DFT results

| crystal | space group | functional | remark | result |
|---|---|---|---|---|
| Mg6GaSb | P-6m2 | PBE | - | cell volume 174.6 Å³; number of formula units Z 1 |
| MoS8V2W | #25 | rVV10 | - | unit-cell volume 218.0 Å³; number of atoms in the cell 12 |
| AlBaHSi | #31 | r²SCANh | - | conventional cell volume (8 atoms) 169.2 Å³ |
| PbSSeSn | #12 | r2SCAN | doubtful: the cell's symmetry or starting geometry may have kept it from a lower structure | cell volume 431.6 Å³; number of formula units Z 4 |
| BaO | P63/mmc | PBE | - | cell volume (8 atoms) 170.4 Å³ |
| Fe2MnPt | #225 | r2SCAN | - | volume of the conventional unit cell 213.9 Å³; number of atoms in the cell 16; volume per atom 13.37 Å³ |
| Ge2N3H | Cmc21 | r2SCAN | - | conventional cell volume 277.4 Å³; number of atoms in the cell 24 |
| GeP4SnSr2 | #82 | HSE06 | - | unit cell volume (16 atoms) 415.8 Å³ |